Formula	Symmetry	Theory	Remark	Result
ZnSiO3	R32	r²SCAN	-	cell volume V (hexagonal axes) 266.1 Å³; number of atoms in the cell 30
lanthanum manganese germanide LaMn2Ge2	#139	MACE-MPA-0 (machine-learned potential)	-	cell volume V 186.8 Å³; number of formula units Z 2
tin tungsten selenide SnWSe4	#10	rVV10	-	cell volume V (Z = 1) 151.1 Å³
sodium aluminum hydride NaAlH4	#63	GAM	-	cell volume V (24 atoms) 341.7 Å³
zinc iron oxide ZnFeO2	#43	r²SCAN+U	-	cell volume V (Z = 8) 387.5 Å³
L12 Pt3Fe	#221	r²SCAN	not the ground state	cell volume V (4 atoms) 58.90 Å³; volume per atom 14.73 Å³
Au1 S2 Sb1	#160	r²SCAN	-	cell volume V (hexagonal axes, Z = 3) 298.7 Å³; volume per atom 24.89 Å³
NiAs-type PtSn	P63/mmc	SG4	-	cell volume V (Z = 2) 79.79 Å³
chromium iridium selenide Cr2IrSe5	#8	r²SCAN+rVV10	-	cell volume V 626.6 Å³; number of formula units Z 4
zirconium cobalt selenide Zr7Co2Se2	#44	r²SCAN	-	cell volume V (Z = 2) 430.5 Å³
sodium lithium magnesium arsenide NaLiMg2As2	#186	r²SCAN+rVV10	-	cell volume V (12 atoms) 244.8 Å³
Dy-Au-Al compound DyAu2Al2	#129	r²SCAN	-	cell volume V (Z = 2) 197.4 Å³
As4 Ga1 In7 Sb4	#6	PBEsol	-	cell volume V 490.2 Å³; number of formula units Z 1
C14H12N2O4	#2	r²SCAN+D3(BJ)	-	cell volume V 293.1 Å³; number of formula units Z 1
As1 Cl1 O4 Th1	#12	r²SCAN	-	cell volume V (Z = 4) 483.0 Å³; volume per atom 17.25 Å³
Ba2 O1 Te1	#152	HSE06	-	cell volume V 441.2 Å³; number of atoms in the cell 12